DFT results

Pr2Be2GeO7 in P-421m, (201) surface, ending in half a plane of O over half a plane of O and O, from the bulk band edges
functional: r²SCAN
remark: 4f levels left out
VBM depth below vacuum: 6.3 eV

AgPSe4 in C2/c, monoclinic
functional: r²SCAN+rVV10 shifted to the HSE06 gap
n (λ = 589 nm, E at 47° to c): 2.91
refractive index n along [010] at λ = 589 nm: 3.15
refractive index at 589 nm in a direction 19° from the a axis: 3.38

In0.75Ga0.25Se in P63/mmc, hexagonal, random-alloy phase
functional: HSE
computed band-gap energy: 1.3 eV

MgHf6In in P4/mmm, tetragonal
functional: r²SCAN
bulk modulus B_0: 101 GPa

PbCuAsO4 in P-1, triclinic
functional: DD-r²SCANH with spin-orbit coupling
computed band-gap energy: 3.9 eV

BaMg2As2 (0001)/GaAs (110) interface
functional: r²SCAN+rVV10 with HSE06 band edges
valence band step from GaAs to BaMg2As2: -0.50 eV
conduction band step from GaAs to BaMg2As2: -0.24 eV

TaWMoN3 in R3, +1.5% uniaxial strain along [0001], other dimensions held
functional: r²SCAN
near-Fermi-level density of states (DOS, window half-width ≈ 0.4 eV): 0.420 states/eV per atom
strain energy E_s: 5.407 meV/atom
uniaxial stress (tension positive): 11.38 GPa

Zr2PtZn in P4/mmm, tetragonal
functional: r²SCAN
mean net atomic charge of Zr from Bader analysis: 1.41 e
mean net atomic charge of Pt from Bader analysis: -1.86 e
mean net atomic charge of Zn from Bader analysis: -0.95 e

Y8CAs3Se3 in R-3m, rhombohedral
functional: r²SCAN+rVV10
reflectance (λ = 450 nm): 30 %
reflectance (λ = 550 nm): 25 %
reflectance (λ = 633 nm): 18 %
reflectance (λ = 650 nm): 18 %

TiV2O6 in Pnnm
functional: r²SCAN+U
remark: without LO-TO splitting
highest Γ-point phonon frequency: 840 cm-1

YLuP in P4/nmm
functional: PET-OMAD-S (machine-learned potential)
Voigt–Reuss–Hill shear modulus: 55.80 GPa
VRH Young's modulus: 135.7 GPa
C11: 134.1 GPa
C12: 57.53 GPa
C13: 36.81 GPa
C33: 188.3 GPa

MgPtSn in F-43m, neutral Sn vacancy, 24-atom cell, from the pure elements
functional: HSE
remark: doubtful: it includes the strain energy of another functional's geometry
E_f: 2.5 eV

C8H7N3O4 in P-1, triclinic
functional: r²SCAN+rVV10
band gap pressure coefficient: -20.6 meV/GPa
computed band gap volume deformation potential: 0.31 eV
computed dE_g^dir/d ln V: -0.11 eV
bulk modulus: 15.2 GPa

PbTe2 in Pnnm
functional: r²SCAN+rVV10
remark: has imaginary modes
most negative phonon frequency: -23 cm-1
highest phonon frequency ω_max: 184 cm-1

Cd2SnSiP4 in I-4, tetragonal, P vacancy defect (VP)
functional: r²SCAN with HSE06 band edges
0–0 transition energy for electron capture starting from charge state +1: 1.00 eV
lattice reorganization energy λ (e⁻ capture, initial q = +1): 0.33 eV
average phonon energy ⟨ħω⟩ for electron trapping at a defect of charge +1: 25 meV
lower-bound Huang-Rhys factor for capture of an electron by the defect with charge +1: 12.9
classical barrier for nonradiative electron capture in the +1 charge state: 0.34 eV
luminescence band maximum for radiative capture of an electron by the defect with charge +1: 0.67 eV

BaMgO2 in Cmcm, orthorhombic, Cl replacing O (ClO), site 4c at 0 0.69 0.25
functional: HSE
E(+/0) - E_VBM: 4.65 eV
E_CBM - E(+/0): 0.03 eV

LaPd2In in P63/mmc, hexagonal
functional: r²SCAN
zz component of the La electric-field-gradient tensor in its principal axis system: -7.74 ×10²¹ V/m²
electric field gradient asymmetry η at the lanthanum nucleus: 0.00
size of the La NMR quadrupolar coupling C_Q: 38.6 MHz
La NQR frequency ν_NQR (highest line): 8.27 MHz
zz component of the In electric-field-gradient tensor in its principal axis system: 18.5 ×10²¹ V/m²
electric field gradient asymmetry η at the indium nucleus: 0.00

V6PtAu in Pm-3, cubic
functional: r²SCAN
volume-specific absorption cross-section σ_abs/V of a small sphere in H₂O (400–700 nm): 11 μm²/μm³
volume-specific absorption cross-section σ_abs/V of a small sphere in H₂O (700–1350 nm): 2.8 μm²/μm³

FeB-type TiSi in Pnma, orthorhombic, +0.8% biaxial strain in the (100) plane
functional: GGA-PBEsol
frequency of the lowest Γ-point optical mode (negative values denote imaginary frequencies): 168.9 cm-1

Cd2Zn2TeSe3 in C2, monoclinic, electrons as charge carriers
functional: r²SCAN with spin–orbit coupling
maximum power factor per unit relaxation time (PF/τ) at 300 K: 1.3 ×10¹⁰ W/(m K² s)
maximum power factor per unit relaxation time (PF/τ) at 600 K: 3.5 ×10¹⁰ W/(m K² s)
maximum power factor per unit relaxation time (PF/τ) at 900 K: 6.3 ×10¹⁰ W/(m K² s)

NbCuNi6 in Cmmm, orthorhombic, -3% biaxial strain in the (001) plane, other dimensions held
functional: r²SCAN
frequency of the lowest Γ-point optical mode (negative values denote imaginary frequencies): 108.8 cm-1

K4Pd(PO4)2 in C2/m, monoclinic
functional: r²SCAN
average volume per atom: 17 Å^3/atom

ScGe3S6H3 in R3m, rhombohedral
functional: WC
remark: doubtful
reciprocal of the direction-averaged inverse hole effective mass: 1.698 mₑ

C10H14CdN8O2 in P-1, triclinic
functional: r²SCAN+rVV10
zz component of the Cd electric-field-gradient tensor in its principal axis system: 2.52 ×10²¹ V/m²
electric field gradient asymmetry η at the cadmium nucleus: 0.98
zz component of the O electric-field-gradient tensor in its principal axis system: -11.6 ×10²¹ V/m²
electric field gradient asymmetry η at the oxygen nucleus: 0.71
size of the O NMR quadrupolar coupling C_Q: 7.21 MHz
O NQR frequency ν_NQR (highest line): 2.00 MHz